DFT results

- orthorhombic Y2FeIr2 (Immm): DFT-r2SCAN C44 26.5 GPa, C55 33.6 GPa, C66 53.7 GPa
- Rb3PbF6 (P21/c): DFT-r2SCAN calculated direct gap Eg^dir 0.57 eV, calculated fundamental gap including spin–orbit effects 0.56 eV
- cubic potassium hexaboride (Pm-3m): DFT-r2SCAN DOS near EF (about ±0.2 eV) 0.204 states/eV per atom, Hill-averaged shear modulus GH 112.2 GPa, VRH Young's modulus 265.8 GPa, elastic tensor component C11 357.6 GPa, elastic tensor component C12 31.53 GPa, elastic tensor component C44 87.04 GPa
- monoclinic FePO4·H2O (C2/c), for T = 600 K: r²SCAN+U cubic force at classical thermal amplitudes (% of harmonic) 21, percent of heat-carrying phonon scattering due to four-phonon processes 26, percentage contribution of tunneling to thermal conductivity 26
- rhombohedral SrPdInGa (R3m): DFT-r2SCAN unscreened Drude ħω_p 5.24 eV, minimum unscreened plasma energy over polarizations 3.99 eV, energy of the lowest plasmon mode 2.80 eV, width of the transparency window above the plasmon 0.00 eV, −ε′/ε″ (633 nm) 0.65, fraction of incident sunlight absorbed by an opaque specimen 40 %
- orthorhombic InAl2N3 (Cmc21): HSE06 with spin-orbit coupling where it matters, at 300 K conduction-band DOS effective mass from HSE06 0.28 mₑ
- Pnma Sb2S3(100)/Pm-3m Ca3BiN(110) heterostructure: r²SCAN+rVV10 with HSE06 band edges valence band offset (Sb2S3 relative to Ca3BiN) -1.65 eV, conduction band offset (Sb2S3 relative to Ca3BiN) -0.57 eV
- monoclinic RbTiVBr6 (C2/c): r²SCAN+U+rVV10 unsigned quadrupole coupling constant (QCC) of Ti 51.9 MHz, max. NQR freq. (Ti) 11.1 MHz, principal EFG component Vzz at the V site 0.34 ×10²¹ V/m², vanadium electric field gradient (EFG) asymmetry parameter 0.00, unsigned quadrupole coupling constant (QCC) of V 0.432 MHz, max. NQR freq. (V) 0.093 MHz